When hexagonal Cs4RbTlBi2 [P-6m2] is calculated with r2SCAN+rVV10, the calculated E_gap with SO coupling is 0.00 eV.

We ran r2SCAN's bands with HSE06+D3's correction to the gap (with spin-orbit coupling) on tetragonal CdInAlTe4 [I-4] (temperature: 900, carriers: electrons, doping: 19) and found that its calculated E_gap with SO coupling is 1.76 eV.

We ran r2SCAN+U+rVV10 on hexagonal Tl5V3Cl12 [P-62m] and found that its calculated E_gap with SO coupling is 0.00 eV.

We ran hybrid DFT (HSE06) on orthorhombic Na3PoS2 [Ibam] and found that its calculated E_gap with SO coupling is 0.00 eV.

When Sc8Si3Te4S [R-3m] is calculated with DFT (r2SCAN), the calculated E_gap with SO coupling is 0.00 eV.

We ran DFT (r2SCAN) on Y2NiAu [Amm2] and found that its calculated E_gap with SO coupling is 0.00 eV.

When a random alloy of SrGa1.5Al2.5O7 [C2/c] is calculated with hybrid DFT (HSE06), the calculated E_gap with SO coupling is 5.02 eV and the calculated bowing parameter b of the energy gap is 0.35 eV.

We ran hybrid DFT (HSE06) on a random alloy of AgCuCdGeS4 [Pmn2_1] and found that its calculated E_gap with SO coupling is 1.60 eV and its calculated bowing parameter b of the energy gap is 0.44 eV.